DFT results

Compound  Space group  Case  Functional  Remark  Result
BaHgAsH  P4/nmm  -  HSE  doubtful: it relaxed to a cell whose proportions differ from the given one's by over 8%  lowest optical phonon at the zone centre (negative if imaginary) -29.99 cm⁻¹
In2AlP2As  #119  +1.6% biaxial strain in the (001) plane, other dimensions held  r²SCAN  -  lowest optical phonon at the zone centre (negative if imaginary) 61.42 cm⁻¹
Au3Ag2  C2/m  at 8 GPa  r²SCAN  -  lowest optical phonon at the zone centre (negative if imaginary) 68.42 cm⁻¹
LuPd2Ag  #123  -  HISS  -  lowest optical phonon at the zone centre (negative if imaginary) 98.56 cm⁻¹
In4GaAs3Sb2  #160  -  PET-OMAD-S (machine-learned potential)  -  lowest optical phonon at the zone centre (negative if imaginary) 26.39 cm⁻¹
Pd3Sn  #59  on the lattice of Cu3Sn  GGA-PBEsol  -  lowest optical phonon at the zone centre (negative if imaginary) 94.20 cm⁻¹
Pb2ZrNbO6  #160  -  GGA-PBEsol  -  lowest optical phonon at the zone centre (negative if imaginary) -77.99 cm⁻¹
SrCaZnTeO6  #8  -  r²SCAN  -  lowest optical phonon at the zone centre (negative if imaginary) 31.38 cm⁻¹; mean electronic relative permittivity 3.905; long-wavelength refractive index (mean over directions) 1.976
BaMgB2O5  #5  +1% biaxial strain in the (100) plane, other dimensions held  r²SCAN  -  lowest optical phonon at the zone centre (negative if imaginary) 104.2 cm⁻¹
InGaPSb  #25  -  GGA-PBEsol  -  lowest optical phonon at the zone centre (negative if imaginary) 28.78 cm⁻¹
TaNbW2Mo8  #2  -1.2% biaxial strain in the (100) plane  r²SCAN  -  lowest optical phonon at the zone centre (negative if imaginary) 130.5 cm⁻¹
NaGaO2  #166  +3% biaxial strain in the (0001) plane, other dimensions held  HSE  -  lowest optical phonon at the zone centre (negative if imaginary) 153.0 cm⁻¹
Mn2CoAl  F-43m  -3% biaxial strain in the (110) plane  PET-OMat-S+D3(BJ) (machine-learned potential)  -  lowest optical phonon at the zone centre (negative if imaginary) 247.3 cm⁻¹
Zr4Cu3In  #123  -  SevenNet-0 (machine-learned potential)  -  lowest optical phonon at the zone centre (negative if imaginary) 62.75 cm⁻¹
VO  #129  +2.25% shear strain between [100] and [001]  HSEsol  -  lowest optical phonon at the zone centre (negative if imaginary) -142.2 cm⁻¹
Pt5S3Se5Te2  #156  at 8 GPa  r²SCAN+D3(BJ)  -  lowest optical phonon at the zone centre (negative if imaginary) 35.14 cm⁻¹
YOF  P4/nmm  -  r²SCAN  -  lowest optical phonon at the zone centre (negative if imaginary) 125.1 cm⁻¹
MgZn4Se3Te2  #8  -  PET-MAD-S 1.6 (machine-learned potential)  -  lowest optical phonon at the zone centre (negative if imaginary) 51.88 cm⁻¹
MgY3O  #221  on the lattice of MgSc3O  HSE  -  lowest optical phonon at the zone centre (negative if imaginary) 130.2 cm⁻¹
TiV4W  F-43m  -  GGA-PBEsol  -  lowest optical phonon at the zone centre (negative if imaginary) 158.9 cm⁻¹
PbSb2S4  R-3m  -  r²SCAN+rVV10  -  lowest optical phonon at the zone centre (negative if imaginary) 33.34 cm⁻¹
TlKCl2  #166  -  GGA-PBEsol  -  lowest optical phonon at the zone centre (negative if imaginary) 51.72 cm⁻¹
Si2Ge3C  #44  at 5 GPa  SevenNet-0 (machine-learned potential)  doubtful: it relaxed to a cell whose proportions differ from the given one's by over 8%  lowest optical phonon at the zone centre (negative if imaginary) 95.78 cm⁻¹
HfIn2Zn  #119  -  GGA-PBEsol  -  lowest optical phonon at the zone centre (negative if imaginary) 52.06 cm⁻¹